Computed values

WTcCo2B2 in Pmc21, dilute Cu solute
functional: DFT-r2SCAN
heat of solution of Cu: 0.82 eV
heat of solution of Cu at saturation: 0.82 eV
change of volume by one atom of Cu: 1.4 Å³
excess of the heat at saturation over that from the element: 0.00 eV

TaW2Mo2 in I4/mmm, dilute Cu solute
functional: DFT-r2SCAN
heat of solution of Cu: 1.78 eV
heat of solution of Cu at saturation: 1.78 eV
change of volume by one atom of Cu: -4.7 Å³
excess of the heat at saturation over that from the element: 0.00 eV

SrZr<sub>2</sub>CN<sub>2</sub> in P-3m1, no. 164, dilute Cu solute
functional: DFT-r2SCAN
heat of solution of Cu: 2.05 eV
heat of solution of Cu at saturation: 2.20 eV
change of volume by one atom of Cu: 11.6 Å³
excess of the heat at saturation over that from the element: 0.15 eV

PaB2C in Cmmm, dilute Cu solute
functional: DFT-r2SCAN
heat of solution of Cu: 2.03 eV
heat of solution of Cu at saturation: 2.03 eV
change of volume by one atom of Cu: 8.7 Å³
excess of the heat at saturation over that from the element: 0.00 eV